Simulation summary

With r2SCAN+rVV10, we obtain for HfSnSSe3 [P3m1] (at 1.5 GPa) a min. optical phonon freq. at Γ (imag. as negative) of 25.88 cm^-1.
With PBEsol, we obtain for Sr<sub>2</sub>Sb<sub>2</sub>O<sub>7</sub> weberite a min. optical phonon freq. at Γ (imag. as negative) of 57.44 cm^-1.
Calculations on ScAlN2 [P3m1] (-0.8% biaxial strain in the (0001) plane) with r²SCAN yield a min. optical phonon freq. at Γ (imag. as negative) of 105.5 cm^-1, an orientation-averaged phonon thermal conductivity at 300 K of 65.05 W/m-K, an in-plane (⊥ c) lattice thermal conductivity at 300 K of 79.23 W/m-K, a lattice thermal conductivity parallel to c (300 K) of 36.70 W/m-K and a mean phonon thermal conductivity κ<sub>ph</sub> at 300 K, excluding phonon-isotope scattering of 65.09 W/m-K.
Calculations on ScRhTe [F-43m] (+2.25% biaxial strain in the (001) plane) with rev-vdW-DF2 yield a min. optical phonon freq. at Γ (imag. as negative) of 158.4 cm^-1.
With MACE-MPA-0 (machine-learned potential), we obtain for Cu<sub>2</sub>SnGeP<sub>4</sub> [I-4] a min. optical phonon freq. at Γ (imag. as negative) of 80.86 cm^-1.
With PET-OMAD-S (machine-learned potential), we obtain for Nb<sub>2</sub>Ge [P-62m] a min. optical phonon freq. at Γ (imag. as negative) of 28.64 cm^-1.
Calculations on HfSn<sub>2</sub>O<sub>6</sub> [P-31m] with LDA yield a min. optical phonon freq. at Γ (imag. as negative) of 96.44 cm^-1, a direction-averaged optical dielectric constant of 4.458, a polarization-averaged long-wavelength refractive index of 2.111 and a Δn (n<sub>e</sub> − n<sub>o</sub>) of -0.061.
With r²SCAN, we obtain for Pd<sub>4</sub>S [P-42<sub>1</sub>c] (+1% uniaxial strain along [110]) a min. optical phonon freq. at Γ (imag. as negative) of 53.15 cm^-1.
With HSE06, we obtain for delafossite LaCuO2 [R-3m] (+3% uniaxial strain along [11-20], other dimensions held) a min. optical phonon freq. at Γ (imag. as negative) of 107.8 cm^-1.
With r²SCAN, we obtain for Na<sub>2</sub>TlInBr<sub>4</sub> [P2/m] a min. optical phonon freq. at Γ (imag. as negative) of 27.72 cm^-1, a direction-averaged optical dielectric constant of 3.760 and a polarization-averaged long-wavelength refractive index of 1.939.
Calculations on Ga4AlSb5 [I-4] with r²SCAN yield a min. optical phonon freq. at Γ (imag. as negative) of 72.46 cm^-1.
Calculations on CdZnSn<sub>2</sub>As<sub>4</sub> [I-4] (at 3 GPa) with PBEsol yield a min. optical phonon freq. at Γ (imag. as negative) of 41.13 cm^-1.
Calculations on Zr<sub>2</sub>MoAu [P4/mmm] (+1.5% shear strain between [100] and [001]) with HSE06 yield a min. optical phonon freq. at Γ (imag. as negative) of 94.74 cm^-1.
Calculations on AgCaAsO<sub>4</sub> [I-4] with PBEsol yield a min. optical phonon freq. at Γ (imag. as negative) of 37.57 cm^-1.
With rVV10, we obtain for HfZrS3Te [P3m1] (-0.75% biaxial strain in the (0001) plane) a min. optical phonon freq. at Γ (imag. as negative) of 25.35 cm^-1.
With r²SCAN, we obtain for LiHgBiF6 [P3] (-0.5% uniaxial strain along [0001]) a min. optical phonon freq. at Γ (imag. as negative) of 53.05 cm^-1, a direction-averaged optical dielectric constant of 3.193, a polarization-averaged long-wavelength refractive index of 1.787 and a Δn (n<sub>e</sub> − n<sub>o</sub>) of 0.042.
With r²SCAN, we obtain for Cd<sub>5</sub>S<sub>4</sub>Se [R3m] (at 6 GPa) a min. optical phonon freq. at Γ (imag. as negative) of 17.41 cm^-1.
Calculations on BaIn<sub>2</sub>Ga<sub>2</sub> [I4/mmm] (+2.4% biaxial strain in the (110) plane) with HSE06 yield a min. optical phonon freq. at Γ (imag. as negative) of 32.91 cm^-1.
Calculations on AgIrS<sub>2</sub> [P-3m1] with r2SCAN+D3(BJ)-ATM yield a min. optical phonon freq. at Γ (imag. as negative) of 12.94 cm^-1.
Calculations on TiIn<sub>3</sub>N<sub>4</sub> [Pm] with HSE06 yield a min. optical phonon freq. at Γ (imag. as negative) of 86.11 cm^-1.
Calculations on MgHgZn<sub>2</sub>Te<sub>4</sub> [P-4m2] with PBEsol yield a min. optical phonon freq. at Γ (imag. as negative) of 27.71 cm^-1.
Calculations on CaNi<sub>4</sub>O<sub>8</sub> [R-3m] (+1.5% biaxial strain in the (0001) plane) with r²SCAN yield a min. optical phonon freq. at Γ (imag. as negative) of 145.6 cm^-1.
With r²SCAN, we obtain for LiGeNO [Pmmn] a min. optical phonon freq. at Γ (imag. as negative) of 191.0 cm^-1, a direction-averaged optical dielectric constant of 4.758 and a polarization-averaged long-wavelength refractive index of 2.181.
Calculations on CaScAu2Ga2 [P-3m1] (at 4 GPa) with PET-OMAD-S (machine-learned potential) yield a min. optical phonon freq. at Γ (imag. as negative) of 69.93 cm^-1.